formula & symmetry & method & remark & result \\
\hline
Sn4SeS3 & P-1 & r2SCAN+rVV10 & - & conventional cell volume 404.3 Å³; number of formula units Z 2 \\
Al22La3Eu3 & Cm & PBE+U & - & volume of the unit cell (Z = 2) 1187 Å³ \\
CuC4N3 & Ima2 & r2SCAN+D3(BJ) & doubtful: it relaxed to a cell whose proportions differ from the given one's by over 8% & unit cell volume 433.7 Å³; number of formula units Z 4 \\
AlNiGe & F-43m & HSE & - & unit cell volume 174.5 Å³; number of formula units Z 4 \\
Mn2AuLi3O4 & Fddd & PBE+U & - & conventional cell volume (Z = 8) 985.6 Å³; volume per atom 12.32 Å³ \\
Co7Mn & Cmm2 & MEAM (force field) & - & unit cell volume 177.6 Å³; number of formula units Z 2 \\
W5Ta & P-1 & HISS+SOC & - & unit cell volume 96.64 Å³; number of formula units Z 1; volume per atom 16.11 Å³ \\
Pd5Mn & Cmmm & PET-OMat-S (machine-learned potential) & - & volume of the unit cell 181.8 Å³; number of formula units Z 2 \\
MnCaP2 & I-42d & GGA-PBE & - & unit-cell volume (Z = 4) 333.0 Å³; volume per atom 20.81 Å³ \\
A15 AuNb3 & - & r²SCAN & - & unit-cell volume 142.0 Å³; number of atoms in the cell 8 \\
Pt2Co & C2/m & HISS & - & conventional cell volume 87.45 Å³; number of formula units Z 2 \\
MgBaGe & P4/nmm & r2SCAN+rVV10 & - & unit cell volume (6 atoms) 169.9 Å³ \\
Be2Zn3S5 & R3m & GGA-PBEsol & - & cell volume (hexagonal axes, 30 atoms) 516.6 Å³ \\
ReVP2 & P-3m1 & SevenNet-l3i5 (machine-learned potential) & - & volume of the unit cell 53.45 Å³; number of formula units Z 1; volume per atom 13.36 Å³ \\
Pd9Fe2Zr & P4/mmm & PET-OMat-S (machine-learned potential) & - & cell volume 183.0 Å³; number of atoms in the cell 12; volume per atom 15.25 Å³ \\
AlCu2Pd & P4/mmm & EAM (force field) & doubtful: it relaxed to a cell whose proportions differ from the given one's by over 8% & unit-cell volume (4 atoms) 55.94 Å³; volume per atom 13.99 Å³ \\
Al3InPSb3 & R3m & r2SCAN+SOC & - & cell volume V (hexagonal axes) 682.8 Å³; number of formula units Z 3 \\
α-Li3Fe2P3O12 & - & r2SCAN+U & - & unit cell volume (80 atoms) 888.8 Å³ \\
Sn2P & I4_1/amd & GGA-PBEsol & - & unit cell volume 273.2 Å³; number of formula units Z 4 \\
AcLaO2Te & Cmcm & r2SCAN+rVV10 & - & unit cell volume 465.4 Å³; number of formula units Z 4 \\
NiSrBr6 & R-3 & r²SCAN & - & unit cell volume (hexagonal axes) 702.0 Å³; number of formula units Z 3; volume per atom 29.25 Å³ \\
bixbyite La2O3 & - & PET-MAD (a learned potential that was trained on r2SCAN), at its own relaxed structure and not DFT's & - & unit cell volume (Z = 16) 1456 Å³; volume per atom 18.20 Å³ \\
Heusler Co2VSi & - & PET-OMat-S (machine-learned potential) & - & volume of the conventional unit cell 182.5 Å³; number of formula units Z 4 \\
ZnSnS2 & P3m1 & PET-MAD-S 1.6+D3(BJ) (machine-learned potential) & - & conventional cell volume 189.6 Å³; number of atoms in the cell 8 \\
TiY2CaP4 & P2/m & PET-OMAD-S (machine-learned potential) & - & unit cell volume 161.9 Å³; number of formula units Z 1 \\
TiWCo5CuAl4 & Pmmm & GGA-PBEsol & - & cell volume (12 atoms) 144.9 Å³; volume per atom 12.07 Å³ \\
GaNiTi2 & P4/mmm & r2SCAN+rVV10 & - & cell volume V (4 atoms) 56.65 Å³; volume per atom 14.16 Å³ \\
Sn4AlLi3La2 & P-4m2 & r²SCAN & - & conventional cell volume 233.2 Å³; number of formula units Z 1 \\
P3-type VNaS2 & - & r²SCAN & - & cell volume V (hexagonal axes) 218.0 Å³; number of formula units Z 3; volume per atom 18.17 Å³ \\
cubic SrHfO3 & Pm-3m & MACE-MPA-0 (machine-learned potential) & - & conventional cell volume (5 atoms) 70.98 Å³ \\
GaZnAu6 & Cmmm & GGA-PBEsol & - & cell volume V (16 atoms) 264.9 Å³ \\
Zr5GeSb3 & P6_3/mcm & GGA-PBEsol & - & cell volume V 369.9 Å³; number of atoms in the cell 18; volume per atom 20.55 Å³ \\